DFT results

Compound  Symmetry  System  Method  Result
La2MgNi3P4  P-4m2  -  r²SCAN  unsigned quadrupole coupling constant (QCC) of Mg 0.383 MHz; frequency of the uppermost Mg NQR line 0.115 MHz
Sc3TiSn2N2  P3m1  -0.8% biaxial strain in the (0001) plane  PBEsol+DMFT  computed electronic band gap 0.00 eV
tetragonal LiMgScF$_{6}$  No. 102  -  r²SCAN  unsigned quadrupole coupling constant (QCC) of Mg 2.89 MHz; frequency of the uppermost Mg NQR line 0.848 MHz; scandium electric field gradient (V$_{zz}$) 2.17 ×10²¹ V/m²; quadrupole asymmetry parameter for scandium 0.76; unsigned quadrupole coupling constant (QCC) of Sc 11.6 MHz; frequency of the uppermost Sc NQR line 2.33 MHz
cubic Os$_{3}$Sn$_{7}$  No. 229  -  r²SCAN  imaginary part of the interband dielectric function at 3 eV 23; imaginary part of the interband dielectric function at 5 eV 21